* La$_{4}$Os$_{4}$AlGa (space group C2): PET-OMat-S (machine-learned potential) (remark: without LO-TO splitting) top zone-centre optical mode 297 cm-1
* SnInS$_{2}$Br (space group P2$_{1}$/m): WC (remark: doubtful) hole eff. mass (directional harmonic avg.) 1.662 m₀
* MoNi$_{6}$Pd (space group P4/mmm): r2SCAN volume per atom 11.6 Å³/atom
* P6$_{3}$/mmc V$_{2}$AlC(10-10)/Fm-3m SrS(100) stack: r2SCAN+rVV10 (remark: this method failed a lab check: work of separation) interface separation energy 0.60 J/m²
* YPtGa$_{3}$ (space group I4mm): r2SCAN 4d orbital population per Y atom (occupied states) 2.0, DOS-weighted average of E − E$_{F}$ over occupied Y 4d states -2.47 eV, 5d orbital population per Pt atom (occupied states) 8.9, DOS-weighted average of E − E$_{F}$ over occupied Pt 5d states -3.84 eV, 4s orbital population per Ga atom (occupied states) 1.0, DOS-weighted average of E − E$_{F}$ over occupied Ga 4s states -6.88 eV
* TaRh (space group Pm-3m), on the lattice of ScRh: r2SCAN extinction coefficient at 589 nm 1.530, real refractive index (193 nm) 1.201
* YPdSi2 (space group Pnma): r2SCAN formation energy from the elements -0.89 eV/atom
* Li$_{4}$NiSbO$_{6}$ (space group C2): r2SCAN+U energy above the hull (EAH) 2 meV per atom, volumetric mass density 4.70 g/cc, formation energy per atom including spin-orbit coupling -1.903 eV/atom
* ZrRhAl$_{2}$ (space group P4/mmm), point defect In$_\text{Al}$, 1 in 16: r2SCAN+SOC D(E) averaged from about 0.4 eV below to about 0.4 eV above E$_{F}$ 0.545 states/eV per atom
* HfTaSi$_{2}$CGe$_{3}$ (space group Cm): MACE-MPA-0 (machine-learned potential) lowest optical-branch frequency at the BZ center (negative for an imaginary mode) 37.95 cm-1
* Pd$_{5}$ZnBi (space group P4/mmm): r2SCAN D(E) averaged from about 0.4 eV below to about 0.4 eV above E$_{F}$ 0.511 states/eV per atom
* K$_{2}$NaScCl$_{6}$ (space group P2$_{1}$/c): r2SCAN+rVV10 electron effective mass m$_{n}$* (density of states) 10 m₀, conduction band effective density of states N$_{c}$ at 300 K 8.5e+20 per cm³, E$_{CB2}$ − E$_{CB1}$ 0.00 eV, valence-band hole effective mass 16 m₀, density of states effective mass of holes 22 m₀, hole effective density of states (Nv) at 300 K 2.6e+21 per cm³
* MgMoCu2 (space group P4/mmm): PBEsol D(E) averaged from about 0.2 eV below to about 0.2 eV above E$_{F}$ 0.471 states/eV per atom, average Fermi velocity 5.406 10⁵ m/s, Voigt–Reuss–Hill shear modulus 60.92 GPa, modulus of elasticity (Hill average) 158.5 GPa, elastic modulus C$_{11}$ 205.2 GPa, elastic modulus C$_{12}$ 88.40 GPa
* Y$_{3}$Zn$_{2}$In$_{4}$ (space group C2/m): r2SCAN second-order elastic constant C$_{11}$ 140 GPa, second-order elastic constant C$_{12}$ 41.8 GPa, second-order elastic constant C$_{13}$ 25.9 GPa, second-order elastic constant C$_{22}$ 151 GPa, second-order elastic constant C$_{23}$ 40.9 GPa, second-order elastic constant C$_{33}$ 130 GPa
* WCo$_{2}$Ni (space group I4/mmm): r2SCAN + SOC magnetic anisotropy constant K 2.56 MJ/m³, E$_{MAE}$ 0.37 meV per magnetic atom
* BaMg2Sn2O7 (space group I4/mmm): r2SCAN + SOC r2SCAN gap with SOC 2.21 eV
* Hf3VC2N2 (space group P4mm): PBEsol lowest optical-branch frequency at the BZ center (negative for an imaginary mode) 76.16 cm-1
* Pa-3 PdSb2(111) on Fm-3m Mg2Sn(111): r2SCAN+rVV10 shortest nearest-neighbour distance across the interface 2.59 Å
* C2/c Y$_{2}$GeO$_{5}$(20-1)/Pm-3m LaAlO$_{3}$(110) stack: r2SCAN+rVV10 interface separation energy 1.71 J/m², shortest nearest-neighbour distance across the interface 1.84 Å, interfacial dipole 0.18 eV
* LaNi$_{4}$In (space group F-43m): r2SCAN imaginary part of the interband dielectric function at 0.5 eV 82, imaginary part of the interband dielectric function at 0.75 eV 65, imaginary part of the interband dielectric function at 1 eV 45, imaginary part of the interband dielectric function at 1.25 eV 41, imaginary part of the interband dielectric function at 1.5 eV 29, imaginary part of the interband dielectric function at 2 eV 16
* V$_{3}$W$_{5}$ (space group P4/mmm): r2SCAN G 99.3 GPa, Young's modulus 266 GPa, Poisson coefficient 0.34, volumetric mass density 15 g/cc, bulk modulus (K) 274 GPa, A$_{U}$ 0.36
* MnSi$_{2}$ (space group P4/mmm): HSE06 (remark: doubtful: differences from other cells or methods may come from unequal k-meshes, smearings or other settings) lowest optical-branch frequency at the BZ center (negative for an imaginary mode) 212.7 cm-1
* Tl3PbCe3Se8 (space group R-3m): r2SCAN+rVV10 maximum spin moment within an atomic sphere 0.60 Bohr magnetons
* Y$_{3}$Cu$_{4}$P$_{4}$O$_{2}$ (space group I4/mmm): r2SCAN G 49.4 GPa, Young's modulus 128 GPa, Poisson coefficient 0.30, volumetric mass density 5.68 g/cc, bulk modulus (K) 105 GPa, A$_{U}$ 0.45